Calculated properties

When N on O's site in amorphous TiO2 (mean over sites) is calculated with HSE (remark: this method failed its lab check; a learned potential made the glass), the transition level above valence band (+1/0) is 2.87 eV, the transition level below conduction band (+1/0) is 1.37 eV, the transition level above valence band (0/-1) is 1.92 eV, the transition level below conduction band (0/-1) is 2.32 eV, the transition level above valence band (+1/-1) is 2.40 eV and the transition level below conduction band (+1/-1) is 1.84 eV.
When Li on the Sr site (Li_Sr) in Sr6Y2Ga4O15 (No. 5) (2a site at (0, 0, 0)) is calculated with HSE (remark: further charges may be stable), the transition level above valence band (+1/0) is 0.53 eV, the transition level below conduction band (+1/0) is 4.71 eV, the transition level above valence band (0/-1) is 0.81 eV and the transition level below conduction band (0/-1) is 4.42 eV.
We ran PBE0 on a complex of interstitial H and a Si antisite on the Hf site (H_i–Si_Hf) in HfSiO4 (hafnium silicate) (No. 141) (remark: some electrons of Si_Hf–H_i(-3) may be the host's own) and found that its transition level above valence band (-1/-3) is 7.10 eV.
When interstitial Se (Se_i) in Hf2N2Se (No. 194) is calculated with DD-RSH-CAM (remark: further charges may be stable), the transition level above valence band (+2/0) is 0.73 eV and the transition level below conduction band (+2/0) is 0.82 eV.
When a S antisite on the B site (S_B) in Sr3B2S6 (No. 15) is calculated with r2SCAN with HSE06 band edges, the transition level above valence band (0/-1) is 1.36 eV, the transition level below conduction band (0/-1) is 1.94 eV, the transition level above valence band (-1/-3) is 2.70 eV and the transition level below conduction band (-1/-3) is 0.60 eV.
We ran r2SCAN+rVV10 with HSE06 band edges on Mg on Cu's site in AgCuCdGeSe4 (I-4) and found that its transition level above valence band (+1/0) is 0.81 eV and its transition level below conduction band (+1/0) is 0.01 eV.
We ran DD-RSH-CAM on Be on the B site (Be_B) in K3B6O10Br (No. 160) (crystallographic site 9b, atomic coordinates (0.25, 0.75, 0.34)) (remark: further charges may be stable) and found that its transition level above valence band (0/-1) is 2.06 eV and its transition level below conduction band (0/-1) is 6.78 eV.
We ran PBE0 on N on O's site next to Y on Zr's site in ZrSiO4 (I41/amd) (remark: the host may rearrange around N_O–Y_Zr(+1)) and found that its transition level above valence band (+1/0) is 1.93 eV.
We ran HSE on a Ga-site vacancy (V_Ga) in ordered In1.5Ga0.5O3 (No. 148) (3a site at (0, 0, 0)) (remark: further charges may be stable) and found that its transition level above valence band (+2/+1) is 0.51 eV, its transition level below conduction band (+2/+1) is 2.49 eV, its transition level above valence band (+1/0) is 1.52 eV, its transition level below conduction band (+1/0) is 1.48 eV, its transition level above valence band (0/-3) is 1.89 eV and its transition level below conduction band (0/-3) is 1.10 eV.
When a Cd-site vacancy (V_Cd) in Cd2BeO3 (No. 36) is calculated with HSE, the transition level above valence band (+2/-1) is 0.84 eV, the transition level below conduction band (+2/-1) is 1.31 eV, the transition level above valence band (-1/-2) is 1.07 eV and the transition level below conduction band (-1/-2) is 1.08 eV.
When interstitial H (H_i) in high-pressure clinoenstatite (magnesium metasilicate) is calculated with r2SCAN with HSE06 band edges (remark: further charges may be stable), the transition level above valence band (+1/-1) is 4.52 eV and the transition level below conduction band (+1/-1) is 2.12 eV.
We ran HSE on N on Te's site in CsErCdTe3 (Cmcm) (site 8f at 0 0.38 0.54) (remark: 4f levels left out) and found that its transition level above valence band (+1/-1) is 0.40 eV and its transition level below conduction band (+1/-1) is 1.79 eV.
We ran r2SCAN with HSE06 band edges on C on the O site (C_O) in La3ONS2 (No. 12) (remark: further charges may be stable) and found that its transition level above valence band (-1/-2) is 2.31 eV and its transition level below conduction band (-1/-2) is 0.61 eV.
When interstitial H (H_i) in 2H beta-gallium selenide is calculated with HSE, the transition level above valence band (+1/-1) is 0.90 eV and the transition level below conduction band (+1/-1) is 0.98 eV.
We ran r2SCAN with HSE06 band edges on Sb on Ge's site in Li2GeO3 (Cmc21) (remark: further charges may be stable) and found that its transition level above valence band (+1/-1) is 3.55 eV and its transition level below conduction band (+1/-1) is 2.12 eV.
When Sr on Ag's site in Ag6SiO4(SeO4) (I41/amd) (site 8e at 0 0.25 0.11) is calculated with HSE, the transition level above valence band (+1/0) is 0.65 eV and the transition level below conduction band (+1/0) is 0.16 eV.
We ran PBE0 on Ga on the Si site (Ga_Si) in α-quartz silica and found that its transition level above valence band (+1/0) is 0.53 eV and its transition level above valence band (0/-1) is 1.77 eV.
When Mn on the Mg site (Mn_Mg) in SrMgP3O2N5 (No. 14) is calculated with HSE, the transition level above valence band (+1/0) is 1.01 eV, the transition level below conduction band (+1/0) is 4.60 eV, the transition level above valence band (0/-1) is 5.17 eV, the transition level below conduction band (0/-1) is 0.44 eV, the transition level above valence band (-1/-3) is 5.51 eV and the transition level below conduction band (-1/-3) is 0.10 eV.
When F on the As site (F_As) in GaAs (gallium arsenide) is calculated with r2SCAN with HSE06 band edges, the transition level above valence band (+2/0) is 0.43 eV, the transition level below conduction band (+2/0) is 0.92 eV, the transition level above valence band (0/-2) is 1.27 eV and the transition level below conduction band (0/-2) is 0.08 eV.
We ran DD-RSH-CAM on K on the Ga site (K_Ga) in GaN (gallium nitride) and found that its transition level above valence band (+1/0) is 1.35 eV, its transition level below conduction band (+1/0) is 2.28 eV, its transition level above valence band (0/-1) is 1.73 eV, its transition level below conduction band (0/-1) is 1.90 eV, its transition level above valence band (-1/-2) is 2.13 eV and its transition level below conduction band (-1/-2) is 1.50 eV.
We ran HSE on a Se-site vacancy (V_Se) in Al4C2SeS (No. 82) (remark: further charges may be stable) and found that its transition level above valence band (+2/+1) is 1.32 eV, its transition level below conduction band (+2/+1) is 0.96 eV, its transition level above valence band (+1/0) is 1.52 eV and its transition level below conduction band (+1/0) is 0.77 eV.
We ran HSE on a Sr-site vacancy (V_Sr) in ordered Sr0.8Ca0.2O (No. 87) and found that its transition level above valence band (-1/-2) is 0.81 eV and its transition level below conduction band (-1/-2) is 4.07 eV.
When Mg on Ga's site in CuGa3As2Se2 (P-4m2) (site 2f at 0.5 0.5 0.25) is calculated with HSE, the transition level above valence band (0/-1) is 0.05 eV and the transition level below conduction band (0/-1) is 0.92 eV.
When Cl on the S site (Cl_S) in ordered ZrSe0.5S1.5 (No. 12) (Wyckoff position 4i (0.37, 0, 0.05)) is calculated with r2SCAN+rVV10 with HSE06 band edges, the transition level above valence band (+1/0) is 1.33 eV and the transition level below conduction band (+1/0) is 0.01 eV.